Calculated properties

| Formula | Symmetry | Theory | Remark | Result |
|---|---|---|---|---|
| tetragonal CaCo4In6 | I-42m | PBEsol | other calculations of this phase find no net moment | magnetic moment 3.07 μB/formula unit |
| tetragonal Sc2Co6B | I4/mmm | r2SCAN | - | magnetic moment 0.00 μB/formula unit |
| Ti2MoNi9 | P4/mmm | r2SCAN | - | total magnetic moment per formula unit 2.10 μB |
| orthorhombic OsAl2 | Immm | PBEsol | - | magnetic moment 0.00 μB per formula unit |
| orthorhombic In3PTe3 | Pmn2_1 | r2SCAN+rVV10 | - | magnetic moment 0.00 μB per formula unit |
| Mg(OH)2 | C2 | r2SCAN+rVV10 | - | total magnetic moment 0.00 μB/formula unit |
| tetragonal Mn3PdAs | P-4m2 | HSE06 | - | net moment 0.00 μB per formula unit |
| orthorhombic Gd3NTe3 | Pnma | r2SCAN | the magnetic order is undecided | magnetic moment 7.0 μB/formula unit |